| Compound | Space group | Case | Theory | Remark | Result |
|---|---|---|---|---|---|
| Sr₃ZnON₂ | P4/mmm | - | r²SCAN | - | highest polar longitudinal frequency 744 cm-1 |
| LiNbB₄ | Immm | - | PBEsol | - | formation energy -0.45 eV per atom |
| Ti₃Zn₂Ga | P4/mmm | - | r²SCAN | - | largest spin moment within a sphere 0.73 μB |
| TiVMn₂ | Fm3̄m | - | r²SCAN | - | electrons per atom (filled shells, Ti 3d) 3.0; band centre from the Fermi level (filled shells, Ti 3d) -1.88 eV; electrons per atom (filled shells, V 3d) 3.9; band centre from the Fermi level (filled shells, V 3d) -2.04 eV; electrons per atom (filled shells, Mn 3d) 5.9; band centre from the Fermi level (filled shells, Mn 3d) -2.06 eV |
| NaPbB₅O₉ | P2₁/c | Dy substitutional on Na (DyNa) | r²SCAN with HSE06 band edges | further charges may be stable | unpaired electrons outside 4f shells (charge +2) 0.00; unpaired electrons outside 4f shells (charge +1) 1; unpaired electrons outside 4f shells (charge 0) 0.00 |
| InAlTe₃ | Cc | vacant Al site (VAl) | HSE06 | - | transition level above valence band (-2/-3) 1.36 eV; transition level below conduction band (-2/-3) 0.25 eV |
| Mg₂GaAl₃O₈ | R3m | - | r²SCAN | - | volume 9.6 Å³ per atom |
| Ni₂W(CN)₈ | I4/mcm | - | r²SCAN | - | formation energy 0.34 eV per atom |
| Mg₂TaN₃ | Cmc2₁ | - | r²SCAN | - | bulk modulus 130 GPa |
| Ti₂ZnN | P6₃/mmc | - | r²SCAN | - | volume 13.1 Å³ per atom |
| CuAu-I ordered InGaAs₂ | - | - | r²SCAN+rVV10 | - | shear modulus 36 GPa; Young's modulus 92 GPa |
| K₃TaS₄ | Pnma | - | r²SCAN+rVV10 and r²SCAN | - | electron Frohlich coupling 7.51; hole Frohlich coupling 5.60; mean longitudinal polar phonon 20 meV |
| CaCu2V2O8 | P21/c | - | HSE06 | - | calculated least direct gap 3.49 eV |
| Te₃Se | P4/mmm | - | r²SCAN+rVV10 | - | formation energy 0.11 eV per atom |
| CaPdAs₂ | Cmcm | - | r²SCAN | - | plasma frequency 2.77 eV; rms Fermi velocity 5.93 ×10⁵ m/s; resistivity times mean free path 40.1 ×10⁻¹⁶ Ω m²; lowest plasma frequency 2.54 eV; highest plasma frequency 2.99 eV; resistivity times mean free path along best axis 36.7 ×10⁻¹⁶ Ω m² |
| CaPtZn₃ | Cmcm | - | r²SCAN | - | absorption of a small sphere in water (400 to 700 nm) 24 μm²/μm³; absorption of a small sphere in water (700 to 1350 nm) 3.3 μm²/μm³ |